Q: What does r²SCAN+rVV10 give for Sb-121 Moessbauer spectrometry of Br6Na2SbTl (space group R3)?
A: The δ(Sb) relative to InSb is -9.60 mm/s, the quadrupolar coupling constant at the Sb nucleus is 0.49 mm/s, the principal EFG component Vzz at the Sb site is -1.13 ×10²¹ V/m² and the (Vxx − Vyy)/Vzz at the Sb site is 0.00.